With r2SCAN with HSE06 band edges, we obtain for a P vacancy in marcasite-type ruthenium diphosphide (Pnnm) (in the growth environment that most promotes this defect) a formation energy E_f of the defect with charge -1 for a Fermi level at the top of the valence band of 3.80 eV, a formation energy E_f of the defect with charge -2 for a Fermi level at the top of the valence band of 4.96 eV and a formation energy E_f of the defect with charge -3 for a Fermi level at the top of the valence band of 6.25 eV.

With r2SCAN with HSE06 band edges, we obtain for an As-on-Sn substitution in half-Heusler hafnium nickel stannide (in the growth environment that most promotes this defect) (remark: further charges may be stable) a formation energy E_f of the defect with charge +1 for a Fermi level at the top of the valence band of -0.17 eV and a formation energy E_f of the defect with charge 0 for a Fermi level at the top of the valence band of 0.29 eV.

With r2SCAN with HSE06 band edges, we obtain for a Ga vacancy in Al2GaN3 (Cm) (Wyckoff 2a (0.33, 0, 0.66), at the chemical potential limit that most favors the defect) a formation energy E_f of the defect with charge +3 for a Fermi level at the top of the valence band of 4.34 eV, a formation energy E_f of the defect with charge +2 for a Fermi level at the top of the valence band of 5.68 eV, a formation energy E_f of the defect with charge 0 for a Fermi level at the top of the valence band of 7.09 eV, a formation energy E_f of the defect with charge -1 for a Fermi level at the top of the valence band of 9.08 eV, a formation energy E_f of the defect with charge -2 for a Fermi level at the top of the valence band of 11.42 eV and a formation energy E_f of the defect with charge -3 for a Fermi level at the top of the valence band of 14.54 eV.

Calculations on a Nd-on-Zn substitution in MgO8Zn7 (Cm) (Wyckoff 2a (0.09, 0, 0.67), at the chemical potential limit that most favors the defect) with r2SCAN with HSE06 band edges (remark: further charges may be stable) yield a formation energy E_f of the defect with charge +1 for a Fermi level at the top of the valence band of -1.44 eV and a formation energy E_f of the defect with charge 0 for a Fermi level at the top of the valence band of 1.34 eV.

Calculations on a Te vacancy in Ag2AlGaTe4 (I-4) (in the growth environment that most promotes this defect) with r2SCAN+rVV10 with HSE06 band edges yield a formation energy E_f of the defect with charge +2 for a Fermi level at the top of the valence band of 1.86 eV, a formation energy E_f of the defect with charge +1 for a Fermi level at the top of the valence band of 2.56 eV, a formation energy E_f of the defect with charge 0 for a Fermi level at the top of the valence band of 2.44 eV, a formation energy E_f of the defect with charge -1 for a Fermi level at the top of the valence band of 2.99 eV, a formation energy E_f of the defect with charge -2 for a Fermi level at the top of the valence band of 4.12 eV and a formation energy E_f of the defect with charge -3 for a Fermi level at the top of the valence band of 6.04 eV.

Calculations on a Se-on-As substitution in AgAsBa (P6_3/mmc) (in the growth environment that most promotes this defect) with r2SCAN+rVV10 with HSE06 band edges yield a formation energy E_f of the defect with charge +1 for a Fermi level at the top of the valence band of 1.16 eV and a formation energy E_f of the defect with charge 0 for a Fermi level at the top of the valence band of 1.85 eV.

Calculations on a C-on-O substitution in laurionite-type lead iodide hydroxide (atomic chemical potentials pinned by the products of host decomposition) with r2SCAN with HSE06 band edges yield a formation energy E_f of the defect with charge -2 for a Fermi level at the top of the valence band of 9.18 eV.

Calculations on antisite O on the Sn sublattice in inverse perovskite Ca3OSn (in the growth environment that most promotes this defect) with r2SCAN with HSE06 band edges (remark: further charges may be stable) yield a formation energy E_f of the defect with charge +2 for a Fermi level at the top of the valence band of 3.27 eV, a formation energy E_f of the defect with charge +1 for a Fermi level at the top of the valence band of 3.04 eV and a formation energy E_f of the defect with charge 0 for a Fermi level at the top of the valence band of 3.36 eV.

With r2SCAN+rVV10 with HSE06 band edges, we obtain for a F-on-Se substitution in Ba2InSbSe5 (Cmc2_1) (Wyckoff 4a (0, 0.28, 0.03), at the chemical potential limit that most favors the defect) (remark: By its imaginary polar vibration the perfect crystal would distort at 0 K, and these numbers are for the undistorted form) a formation energy E_f of the defect with charge +1 for a Fermi level at the top of the valence band of 0.09 eV, a formation energy E_f of the defect with charge 0 for a Fermi level at the top of the valence band of 1.33 eV and a formation energy E_f of the defect with charge -1 for a Fermi level at the top of the valence band of 2.59 eV.

Calculations on Sr on Ag's site in Rb2AgNbS4 (Fddd) (in the growth that favours it most) with r2SCAN+rVV10 with HSE06 band edges (remark: further charges may be stable) yield a formation energy E_f of the defect with charge +1 for a Fermi level at the top of the valence band of 0.78 eV, a formation energy E_f of the defect with charge 0 for a Fermi level at the top of the valence band of 3.04 eV and a formation energy E_f of the defect with charge -1 for a Fermi level at the top of the valence band of 6.41 eV.

With r2SCAN with HSE06 band edges, we obtain for a Te vacancy in BaF2O5TeW (P2_1/c) (in the growth environment that most promotes this defect) (remark: further charges may be stable) a formation energy E_f of the defect with charge +2 for a Fermi level at the top of the valence band of 3.08 eV, a formation energy E_f of the defect with charge +1 for a Fermi level at the top of the valence band of 4.38 eV, a formation energy E_f of the defect with charge 0 for a Fermi level at the top of the valence band of 5.28 eV, a formation energy E_f of the defect with charge -2 for a Fermi level at the top of the valence band of 8.46 eV, a formation energy E_f of the defect with charge -3 for a Fermi level at the top of the valence band of 11.20 eV and a formation energy E_f of the defect with charge -4 for a Fermi level at the top of the valence band of 14.05 eV.

Calculations on a Mg vacancy in chalcopyrite MgSb2Sn (in the growth environment that most promotes this defect) with r2SCAN+rVV10 with HSE06 band edges yield a formation energy E_f of the defect with charge +2 for a Fermi level at the top of the valence band of 1.92 eV, a formation energy E_f of the defect with charge +1 for a Fermi level at the top of the valence band of 1.70 eV, a formation energy E_f of the defect with charge 0 for a Fermi level at the top of the valence band of 1.66 eV and a formation energy E_f of the defect with charge -2 for a Fermi level at the top of the valence band of 2.34 eV.